formula	symmetry	functional	energy separation ΔE to the next valence band [eV]
TlPb₂BrF₄	P4/mmm, No. 123	r2SCAN	0.25
Sr₃BrCl₅	C2/m, No. 12	r2SCAN+rVV10	0.03
C₁₂H₈Ag₂FeN₈	C2/c, No. 15	r2SCAN+rVV10	0.00
SnPTe₃	Pc, No. 7	r2SCAN+rVV10	0.04
CsKTe	P4/nmm	r2SCAN+rVV10	0.00
SrCaCdAs2	Cmc21	r2SCAN+rVV10	0.00
Fr₄HgSb₂	R3̄m, No. 166	r2SCAN+rVV10	0.31
KLiInF5	C2/c	r2SCAN	0.00
Fr2Ga2Sb2O7	P-3m1	r2SCAN	0.00
K3NaNp2O9	P-3m1	r2SCAN	0.00
LiHgPO4	P-421m	r2SCAN	0.00
Na₂Sr₂USe₆	C2/m, No. 12	r2SCAN+rVV10	0.25
MoN2	P-6m2	r2SCAN	2.39
C₂₄H₃₀N₆O₆S₂	P1̄, No. 2	r2SCAN+rVV10	0.48
Sc2Te2S2O13	P-1	r2SCAN	0.03
LaAg₃Se₃	R3̄, No. 148	r2SCAN+rVV10	0.00